PET-OMat-S (machine-learned potential) predicts that CoFeNi₃Pt₄ [Cm, monoclinic] has a cell volume of 234.1 Å³ and a number of atoms in the cell of 18. rVV10 gives I₂Pb [Cmc2₁, orthorhombic] a volume of the unit cell (Z = 4) of 514.0 Å³ and a volume per atom of 42.84 Å³. r²SCAN gives LuNdO₆Sc₂ [Pmc2₁, orthorhombic] a unit cell volume of 248.6 Å³ and a number of formula units Z of 2. PET-OMAD-S (machine-learned potential) predicts that Cu₂IrMg₆ [P-3m1, trigonal] has a conventional cell volume (9 atoms) of 152.7 Å³. r²SCAN predicts that H₂ILiSr [Cmcm, orthorhombic] has a unit cell volume (Z = 8) of 842.8 Å³. r²SCAN gives Al₂Ga₃InP₆ [Cm, monoclinic] a volume of the unit cell of 515.2 Å³ and a number of formula units Z of 2. SOGGA predicts that Li₃S₄Ta [P-43m, cubic] has a conventional cell volume of 216.0 Å³, a number of atoms in the cell of 8 and a volume per atom of 27.00 Å³. MACE-MPA-0 (machine-learned potential) gives cubic O₂Sn [Pa-3, cubic] a unit cell volume of 137.2 Å³ and a number of atoms in the cell of 12.